Calculated properties

compound & symmetry & theory & result \\
\hline
Sr2Pd2In3 & C2/m & r2SCAN meta-GGA & unit cell volume (14 atoms) 353.4 Å³ \\
Sr2OsRhO6 & R-3 & CHGNet 0.3.0 (machine-learned potential) & volume of the unit cell (hexagonal axes, Z = 3) 380.3 Å³ \\
RbKPb$_{2}$S$_{3}$ & Cm & HSE06 hybrid DFT & unit cell volume (Z = 2) 476.9 Å³; volume per atom 34.07 Å³ \\
PtS2 & P63mc & sX-LDA & unit cell volume (6 atoms) 111.0 Å³ \\
MnClF & Pmmn & r²SCAN+rVV10 & unit-cell volume 111.4 Å³; number of formula units Z 2; volume per atom 18.57 Å³ \\
CaRhPtO$_{6}$ & P312 & PET-OMat-S (machine-learned potential) & cell volume (Z = 1) 118.7 Å³ \\
SrHfP$_{2}$O$_{8}$ & C2/m & DFT (PBEsol) & unit cell volume (24 atoms) 332.1 Å³ \\
Cs$_{3}$ScBr$_{6}$ & Fm$\bar{3}$m & MACE-MPA-0+D3(BJ) (machine-learned potential) & unit cell volume (Z = 4) 1720 Å³ \\
Fe2Pt & I41/amd & DFT (PBEsol) & unit cell volume 307.0 Å³; number of atoms in the cell 24 \\
KLiNpCl$_{5}$ & C2/c & r²SCAN+rVV10 & volume of the conventional unit cell 936.3 Å³; number of formula units Z 4 \\
Y$_{3}$AuCu$_{2}$ & P4/mmm & r²SCAN+D3(BJ)+SOC & unit cell volume (Z = 1) 126.6 Å³ \\
TaWMoP$_{3}$ & Amm2 & PET-MAD-S 1.6 (machine-learned potential) & conventional cell volume (Z = 2) 178.6 Å³ \\